Simulation summary

compound, symmetry, system, functional, "conductivity mass of electrons (n = 10¹⁹ cm⁻³, T = 300 K) [m_e]", "electron Fermi-surface complexity factor (carrier density 10¹⁹ cm⁻³, T = 300 K)", maximum n-type power factor at 300 K (τ = 10 fs) [μW/(cm K²)], doping-optimised n-type power factor along the most favourable axis at 300 K for a 10 fs scattering time [μW/(cm K²)], peak σS² along the most favorable axis relative to σS² along the least favorable axis at equal n-type doping (300 K), hole inertial (conductivity) effective mass at 300 K for p = 10¹⁹ cm⁻³ [m_e]
KTaTe2, No. 194, "temperature: 300, doping: 19", DFT (r2SCAN), 0.63, 13.1, 38.2, 42.3, 1.2, 0.58